Calculated properties

HISS run on rhombohedral Sn7SSe5Te in R3m, rhombohedral, keeping the Ge7SSe5Te lattice finished: calculated E_gap = 0.00 eV
HSE06 hybrid DFT run on NaNiPuSe3 in Cmcm finished: calculated E_gap = 0.14 eV
r2SCAN meta-GGA run on SrAu4Zn in C2/m finished: calculated E_gap = 0.00 eV
HSE06 hybrid DFT run on monoclinic AuAgCa4O6 in C2/m, monoclinic, periodic 1/1 multilayer finished: calculated E_gap = 0.00 eV
HSE06 hybrid DFT run on monoclinic Bi6La3SbAs2 in C2/m, monoclinic finished: calculated E_gap = 0.00 eV
HSE06 hybrid DFT run on trigonal Nb3SI6Br in P3m1, trigonal finished: calculated E_gap = 1.22 eV
HSE06 hybrid DFT run on triclinic Cr2Rb2O7 in P-1, triclinic finished: calculated E_gap = 4.20 eV
optB86b-vdW run on tetragonal AuI in P4/nmm, tetragonal finished: calculated E_gap = 0.00 eV
vdW-DF2 run on rhombohedral CB4Cl6O in R3m, rhombohedral finished: calculated E_gap = 4.04 eV
HSE06 hybrid DFT run on triclinic C8H16Cl2N2OPtS in P-1, triclinic finished: calculated E_gap = 4.19 eV
DD-RSH-CAM run on In4S2Te3Se in P1, -2% biaxial strain in the (010) plane finished: calculated E_gap = 2.05 eV
r2SCAN meta-GGA run on KNaAl2H8 in R-3m finished: calculated E_gap = 5.36 eV
r²SCAN+rVV10 run on orthorhombic Sn2BaS5 in Pccn, orthorhombic finished: calculated E_gap = 1.97 eV [observed: Sn2BaS5 (orthorhombic): band gap 2.35 eV (single crystal, approximate value)]
GW (G0W0@r²SCAN) run on tetragonal CaO2 in I4/mmm, tetragonal, start: r²SCAN finished: calculated E_gap = 6.42 eV
HSE06 hybrid DFT run on monoclinic TiHfGeO6 in P21/c, monoclinic finished: calculated E_gap = 4.68 eV
MS-PBEl run on C7H4I2Se in P21/m finished: calculated E_gap = 0.93 eV